Computed values

## monoclinic Cs1 H2 Rb1 Se2 in Pm
r2SCAN+rVV10 results
nearest neighbours (H–Se): 1.47 Å
nearest neighbours (Cs–Se): 3.60 Å
nearest neighbours (Rb–Se): 3.61 Å

## tetragonal In1 P1 Pd5 in P4/mmm
r2SCAN+SOC results
remark: The undoped crystal's own electrons and holes change the coefficient by 10 μV/K or more up to 10²¹ per cm³ at 300 K, up to 10²¹ at 600 K and up to 10²¹ at 900 K, and the second set's often at heavier doping and lower temperature too. Those values, of which some even have their sign reversed, hang on the overlap, and on giving electrons and holes the same relaxation time. r2SCAN can close a real gap
undoped conductivity over relaxation time (a, 300 K): 200 ×10¹⁸ per Ω m s
undoped conductivity over relaxation time (a, 600 K): 200 ×10¹⁸ per Ω m s
undoped conductivity over relaxation time (a, 900 K): 210 ×10¹⁸ per Ω m s
undoped conductivity over relaxation time (c, 300 K): 300 ×10¹⁸ per Ω m s
undoped conductivity over relaxation time (c, 600 K): 300 ×10¹⁸ per Ω m s
undoped conductivity over relaxation time (c, 900 K): 300 ×10¹⁸ per Ω m s

## tetragonal N4 W1 Zn3 in I-42m
HLE17 results
mean electron effective mass: 0.69 electron masses

## Rb2CdBr3Cl in Immm
r2SCAN+rVV10 results
mean Bader charge (Rb): 0.87 e
mean Bader charge (Cd): 1.13 e
mean Bader charge (Br): -0.71 e
mean Bader charge (Cl): -0.73 e